Compound	Space group	Method	Result
Mo3Se3I	R-3	DFT-r2SCAN	cell volume (hexagonal axes, Z = 6) 979.9 Å³; volume per atom 23.33 Å³
Li2GeO3	C2/m, no. 12	r2SCANh	cell volume (Z = 4) 198.7 Å³
Cd4Zn7CoMo12O48	C2	r2SCAN+U	cell volume 5337 Å³; number of formula units Z 2; volume per atom 37.06 Å³
Ag2HgSiSe4	I-42m	DFT-r2SCAN	cell volume (Z = 2) 413.4 Å³
Li3PuCl7	Cm, no. 8	r2SCAN+U	cell volume 566.3 Å³; number of atoms in the cell 22; volume per atom 25.74 Å³
Hf2IrAl5	C2/m, no. 12	DFT-r2SCAN	cell volume (Z = 2) 269.1 Å³
Mn4HgS4Te	Cm	MACE-MPA-0 (machine-learned potential)	cell volume 499.7 Å³; number of formula units Z 2; volume per atom 24.99 Å³
La3SnN	Cmcm, no. 63	DFT-r2SCAN	cell volume (Z = 4) 548.4 Å³
CrAl3O6	R3, no. 146	DFT-PBEsol	cell volume (hexagonal axes, Z = 3) 265.4 Å³
In3Al3Sb3PAs2	Cm, no. 8	DFT-PBEsol	cell volume 668.4 Å³; number of formula units Z 2
Hf4Ni3CuSn4	P-43m, no. 215	DFT-r2SCAN	cell volume 226.0 Å³; number of formula units Z 1; volume per atom 18.83 Å³
CdGdPtGe2	F222, no. 22	SevenNet-l3i5 (machine-learned potential)	cell volume (Z = 4) 403.1 Å³
2H-SnS2	-	PET-OMat-S+D3(BJ) (machine-learned potential)	cell volume 67.82 Å³; number of atoms in the cell 3
HfCo2P2	I4/mmm, no. 139	DFT-r2SCAN	cell volume (10 atoms) 124.6 Å³
Sr2ZrSnO6	I4/m	rigid-ion Morse (force field)	cell volume (20 atoms) 275.0 Å³
PtPdSi2	Pmn21, no. 31	MACE-MPA-0 (machine-learned potential)	cell volume (8 atoms) 119.6 Å³
delafossite CuAlO2	R-3m, no. 166	DFT-r2SCAN	cell volume (hexagonal axes) 118.8 Å³; number of atoms in the cell 12
Sc6CuTeSe	P-62c, no. 190	DFT-PBEsol	cell volume 363.3 Å³; number of atoms in the cell 18
Ta3VB4	Pm, no. 6	DFT-PBE	cell volume (Z = 1) 86.82 Å³
MgHgSe2	Pna21	DFT-HSE06	cell volume 445.9 Å³; number of formula units Z 4
GaHfTe	P4/nmm, no. 129	DFT-r2SCAN	cell volume 128.6 Å³; number of atoms in the cell 6
Cu2Al	Fddd, no. 70	DFT-r2SCAN	cell volume 296.6 Å³; number of formula units Z 8
Cu3Au3Ag2In6Sn2	Fmm2, no. 42	DFT-r2SCAN	cell volume (64 atoms) 1278 Å³
Ba2Ta7O9S	P4/nmm, no. 129	DFT-r2SCAN	cell volume (Z = 2) 551.8 Å³
Ni3Be3P	R3m	DFT-r2SCAN	cell volume (hexagonal axes) 205.2 Å³; number of formula units Z 3
MgZn2S3	P-3m1, no. 164	MACE-MPA-0 (machine-learned potential)	cell volume (Z = 2) 203.0 Å³
ScPb2TaO6	Amm2, no. 38	DFT-r2SCAN	cell volume (Z = 2) 277.7 Å³
Y3AuZn2	P-3m1, no. 164	DFT-r2SCAN	cell volume (Z = 1) 136.6 Å³
Zn2YSi2	P4/mmm, no. 123	DFT (LDA)	cell volume 82.41 Å³; number of formula units Z 1
TiNi2Si	P63/mmc, no. 194	DFT-PBEsol	cell volume 97.84 Å³; number of formula units Z 2
HfW2C2	R-3m, no. 166	DFT-PBEsol	cell volume (hexagonal axes, 15 atoms) 182.2 Å³
Hg3STe2	P3m1, no. 156	Stillinger-Weber (force field)	cell volume 183.1 Å³; number of atoms in the cell 6